Simulation summary

The selenium vacancy (V_Se) in Cu2Se3Si (Cc, No. 9) (Wyckoff site 4a, (x, y, z) = (0.38, 0.42, 0.12), atomic chemical potentials minimizing the defect formation energy) was studied in r²SCAN with HSE06 band edges (remark: further charges may be stable), where its formation energy at the VBM for charge state 0 equals 1.56 eV. Within SCC-DFTB+LJ (tight binding), C26H34N4 (P-1, No. 2) (at p = 1 GPa) (remark: doubtful) is found to have a hole effective mass (harmonic mean over directions) of 4.984 m_0. A helium interstitial (He_i) in C8Sc4Ta4Zr3 (C2/m, No. 12) was studied in r2SCAN, where its single-atom helium binding energy in the host equals -0.54 eV, its volume change on inserting one He atom equals 1.8 Å³ and its total magnetic moment of the cell with one extra He atom relative to the pristine cell equals 0.00 μ_B. Within r²SCAN+rVV10 with HSE06 band edges, Ge2Sb2Te5(0001)/hexagonal CdS(0001)A is found to have a band offset VBM(film) − VBM(substrate) of 0.97 eV and a band offset CBM(film) − CBM(substrate) of -0.89 eV. AgGa14Al (P4/mmm) was studied in r2SCAN, where its plasma energy ħω_p equals 8.99 eV, its rms band velocity at the Fermi level equals 12.6 ×10⁵ m/s, its ρ0 × λ equals 8.21 ×10⁻¹⁶ Ω m², its minimum plasma frequency equals 8.98 eV, its largest intraband plasma frequency equals 9.00 eV and its ρλ product along the best axis equals 8.14 ×10⁻¹⁶ Ω m². The fluorine vacancy (V_F) in AsCaFMgO4 (C2/c, No. 15) was studied in HSE06, where its charge-state transition level (+/−) referenced to the VBM equals 4.23 eV and its charge-state transition level (+/−) under the CBM equals 2.08 eV. Fr2Li3Br5 (C2/m) was studied in DD-RSH-CAM, where its calculated electronic band gap equals 7.30 eV. Within LDA, AuNb3Ta (Cmmm, No. 65) (remark: doubtful: it includes the strain energy of another functional's geometry) is found to have a ΔE_mix vs. Fmmm Ta4Au and Fmmm Nb4Au of -7.802 meV/atom. Within r²SCAN with HSE06 band edges, Mg vacancy in MgCN2 (R-3m) (remark: further charges may be stable) is found to have a full width at half maximum of the emission band at 300 K for electron capture at charge -1 of 0.60 eV. MnO4Zn2 (P4322, No. 95) (T/K = 300) was studied in r²SCAN+U, where its cubic force at classical thermal amplitudes (% of harmonic) equals 15, its percentage of the inverse lifetime of heat-carrying phonons due to four-phonon collisions equals 5 and its percent of lattice heat conduction due to interband phonon tunneling equals 4. Holes in luneburgite Mg3[BPO4(OH)3]2·6H2O was studied in r²SCAN + spin-orbit coupling (remark: The holes are so heavy that they may hop rather than move in bands, which the calculation assumes), where its Seebeck coefficient S at T = 300 K and doping concentration 1e+18 cm⁻³ equals 748 uV/K, its Seebeck coefficient S at T = 300 K and doping concentration 1e+19 cm⁻³ equals 550 uV/K, its Seebeck coefficient S at T = 300 K and doping concentration 1e+20 cm⁻³ equals 352 uV/K and its Seebeck coefficient S at T = 300 K and doping concentration 1e+21 cm⁻³ equals 157 uV/K. The (111) surface of DyCu4Ag (F-43m) (ending in 3 Cu over Dy) was studied in r2SCAN, where its work function Φ equals 4.70 eV.